First-principles data

BaZnIn in C2/m, #12 by PBEsol -> cell volume V 332.2 Å³, number of atoms in the cell 12
Al2PAs in I-42d, #122 by PBEsol -> cell volume V 345.7 Å³, number of formula units Z 4
Na4Al3Ge3O12I in P-43n by r2SCAN -> cell volume V 771.9 Å³, number of formula units Z 2
PbHfN2O8 in P-3, #147 by MACE-MPA-0 (machine-learned potential) -> cell volume V (Z = 1) 146.8 Å³, volume per atom 12.23 Å³
AlSbSe in P2_1/m, #11 by HSE06+D3 -> cell volume V 179.8 Å³, number of formula units Z 2
CoCrFeO4 in Imma by PBE (remark: not the ground state) -> cell volume V (Z = 4) 281.9 Å³
C3H9ClSi in P2_1/m, #11 by PET-MAD-S 1.6+D3(BJ) (machine-learned potential) -> cell volume V 300.2 Å³, number of atoms in the cell 28
ZrTe3O8 in Ia-3, #206 by BLYP -> cell volume V (96 atoms) 1668 Å³
titanium aluminium carbide 312 in P6_3/mmc, #194 by PBEsol -> cell volume V (12 atoms) 149.4 Å³
Ag3CrF6 in R-3, #148 by r2SCAN -> cell volume V (hexagonal axes) 826.8 Å³, number of formula units Z 6
BeZnSeTe in R3m, #160 by PBE0 -> cell volume V (hexagonal axes, 12 atoms) 271.2 Å³
Li in Fm-3m by PET-OMAD-S (machine-learned potential) -> cell volume V 80.89 Å³, number of atoms in the cell 4